First-principles data

## TiNb6Mo (Cmmm)
DFT (r2SCAN) results
crystal density: 8.29 g/cc

## tetragonal MnZn2 (I4_1/amd)
DFT (r2SCAN) results
crystal density: 7.39 g/cc
signed distance to the hull of all other phases (positive above): 20 meV/atom
E_coh: 2.14 eV/atom
electronic density of states at the Fermi level N(E_F): 0.54 per eV per atom

## Hg4BeSe2Te3 (Imm2)
DFT (r2SCAN) results
crystal density: 7.438 g/cc
average nearest-neighbour interatomic distance: 2.663 Å
a-axis length: 4.348 Å
unit-cell parameter b: 4.381 Å
unit-cell parameter c: 31.69 Å
average Be-site bond length (4 nearest neighbors): 2.464 Å

## double perovskite CuLa2O6Rh
DFT (r2SCAN) results
crystal density: 7.34 g/cc
signed distance to the hull of all other phases (positive above): 0 meV/atom
E_coh: 5.75 eV/atom

## triclinic OScSr (P-1)
DFT (r2SCAN) results
crystal density: 3.07 g/cc
signed distance to the hull of all other phases (positive above): 53 meV/atom
E_coh: 4.98 eV/atom
electronic density of states at the Fermi level N(E_F): 0.29 per eV per atom

## monoclinic AlLi2Mn2NiO8 (P2_1)
r2SCAN+U results
crystal density: 4.25 g/cc
signed distance to the hull of all other phases (positive above): 6 meV/atom

## orthorhombic CuPrSe3Sr (Pnma)
r2SCAN+rVV10 results
crystal density: 5.71 g/cc
signed distance to the hull of all other phases (positive above): -10 meV/atom

## tetragonal BeGa2GeN4 (I-4)
DFT (r2SCAN) results
crystal density: 5.61 g/cc
signed distance to the hull of all other phases (positive above): 19 meV/atom
E_coh: 4.75 eV/atom

## Ag3Sn6As (Pm)
DFT (r2SCAN) results
crystal density: 6.48 g/cc
signed distance to the hull of all other phases (positive above): 47 meV/atom
E_coh: 3.07 eV/atom
electronic density of states at the Fermi level N(E_F): 0.13 per eV per atom

## orthorhombic AsFe4GeLa8N12P2Ti4 (Pmm2)
DFT (r2SCAN) results
crystal density: 6.25 g/cc
signed distance to the hull of all other phases (positive above): -13 meV/atom
E_coh: 5.84 eV/atom
electronic density of states at the Fermi level N(E_F): 0.05 per eV per atom

## hexagonal YScO3 (yttrium orthoscandate) (P6_3/mmc)
DFT (r2SCAN) results
crystal density: 4.471 g/cc
average nearest-neighbour interatomic distance: 2.104 Å
a-axis length: 3.565 Å
unit-cell parameter c: 12.27 Å
minimum nearest-neighbour distance for Sc: 2.055 Å
experiment: YScO3 (perovskite, Pnma): density = 4.931 g/cm³ (from unit-cell volume)

## non-crystalline Co0.55Cr0.22B0.23
DFT (r2SCAN) results
remark: a learned potential made the glass
mass per unit volume: 7.699 g/cc
mean coordination number ⟨r⟩: 12.12
average bond distance: 2.426 Å
energy of formation ΔE_f: 0.089 eV/atom